Task: estimate the BEEF-vdW result for Sb4GaPAs4 (space group R3m) (remark: doubtful: it relaxed to a cell whose proportions differ from the given one's by over 8%).
Answer: volume of the conventional unit cell (hexagonal axes) 1038 Å³ and number of formula units Z 3

Task: estimate the PET-OMat-S (machine-learned potential) result for Ga3Ni2Co4Fe3 (space group P-3m1, #164).
Answer: unit-cell volume (12 atoms) 141.6 Å³

Task: estimate the HSE result for Au3Mg4Sb (space group I4/mmm, #139).
Answer: unit cell volume 307.2 Å³ and number of formula units Z 2

Task: estimate the r²SCAN result for cubic perovskite SnCsBr3.
Answer: conventional cell volume (5 atoms) 197.8 Å³

Q: What does GGA-PBEsol give for CuO (space group P4_2/mmc, #131)?
A: The cell volume V (Z = 2) is 43.27 Å³.

Q: What does r²SCAN give for Ir3Ag2O9 (space group I23, #197)?
A: The unit cell volume (Z = 4) is 782.3 Å³.

Q: What does GGA-PBE give for Sc3InN4 (space group Pm-3m)?
A: The volume of the conventional unit cell is 95.67 Å³ and the number of atoms in the cell is 8.

Task: estimate the r²SCAN+rVV10 result for TiRuO3 (space group R-3).
Answer: unit cell volume (hexagonal axes) 309.1 Å³, number of formula units Z 6 and volume per atom 10.30 Å³

Q: What does HSE give for Al6Co5Ag (space group Cmmm, #65) (remark: doubtful)?
A: The unit cell volume is 301.0 Å³, the number of atoms in the cell is 24 and the volume per atom is 12.54 Å³.

Q: What does SCAN give for CuHg(SeO3)2 (space group P21/c)?
A: The unit cell volume is 588.0 Å³ and the number of atoms in the cell is 40.

Q: What does GGA-PBE give for WVO4 (space group Cmmm)?
A: The unit cell volume is 130.6 Å³, the number of formula units Z is 2 and the volume per atom is 10.88 Å³.

Q: What does r²SCAN give for Sr2Au3Sn (space group Imm2)?
A: The cell volume (12 atoms) is 333.5 Å³ and the volume per atom is 27.79 Å³.